{"compound": "junction between In0.875Al0.125P and In0.875Ga0.125P, (001) orientation, at the in-plane lattice constant of InP", "method": "HSE06+SOC", "electron barrier from the first layer into the second [eV]": -0.163, "hole barrier from the first layer into the second [eV]": -0.064, "calculated first layer's gap [eV]": 1.573, "calculated second layer's gap [eV]": 1.345}
{"compound": "TaS2(0001) (P6_3/mmc)/Sr3SiO5(101) (P4/ncc)", "method": "r2SCAN+rVV10", "remark": "this method failed a lab check: work of separation", "work of separation [J/m²]": 0.91}
{"compound": "RhRuO4", "space_group": "Cmmm", "method": "DFT-r2SCAN", "mean Bader basin volume (Rh) [Å³]": 11.0, "mean Bader basin volume (Ru) [Å³]": 10.3, "mean Bader basin volume (O) [Å³]": 10.3}
{"compound": "Y9Fe4Ni2 (111) surface", "space_group": "P-1, triclinic", "method": "DFT-r2SCAN", "work function [eV]": 3.19}